MACE-MPA-0 (machine-learned potential) predicts that rhombohedral AuSrO₂ (R-3m, No. 166) has a unit-cell volume (hexagonal axes, Z = 3) of 244.7 Å³.

r2SCAN meta-GGA gives SrSi2-type BaSi₂ a cell volume (12 atoms) of 305.7 Å³.

TPSS predicts that tetragonal Ir₂SrSi₂ (I4/mmm, No. 139) has a unit-cell volume (Z = 2) of 177.2 Å³.

DFT (PBE) predicts that SnO2 (Fddd) has a conventional cell volume of 1133 Å³ and a number of formula units Z of 16.

rev-vdW-DF2 gives monoclinic HfS₂Br₂ (C2/m, No. 12) a volume of the unit cell of 519.7 Å³ and a number of atoms in the cell of 20.

r2SCAN meta-GGA gives HgCdI4 (P2/m) a conventional cell volume of 230.7 Å³ and a number of atoms in the cell of 6.

TM gives KH2OCl (Pmma) a cell volume of 181.6 Å³ and a number of formula units Z of 2.

r2SCAN meta-GGA gives cubic Al₂Co (Fm-3m, No. 225) a unit cell volume of 176.9 Å³, a number of formula units Z of 4 and a volume per atom of 14.74 Å³.

DFT (PBEsol) predicts that trigonal Cu₂AgIr₃ (P3m1, No. 156) has a unit cell volume (6 atoms) of 82.31 Å³.

r2SCAN+rVV10 predicts that trigonal Cs₃As₂Br₉ (P-3m1, No. 164) has a volume of the conventional unit cell (14 atoms) of 472.4 Å³.

SevenNet-0 (machine-learned potential) predicts that orthorhombic InPt₂CdBa (F222, No. 22) has a unit cell volume of 492.8 Å³, a number of formula units Z of 4 and a volume per atom of 24.64 Å³.

SCAN+rVV10 predicts that α′-CoFe has a cell volume of 22.33 Å³ and a number of formula units Z of 1.

r2SCAN+rVV10 gives AgPaO3 (R-3c) a cell volume V (hexagonal axes) of 439.8 Å³ and a number of atoms in the cell of 30.

WC predicts that tetragonal Ag₅FI₄ (I4/mmm, No. 139) has a volume of the conventional unit cell (Z = 2) of 515.3 Å³.

EAM (force field) gives tetragonal Cu₂Ta (I4/mmm, No. 139) a unit-cell volume (6 atoms) of 80.36 Å³ and a volume per atom of 13.39 Å³.

DFT (PBEsol) gives tetragonal WSiAs (P4/nmm, No. 129) a unit cell volume of 91.17 Å³ and a number of atoms in the cell of 6.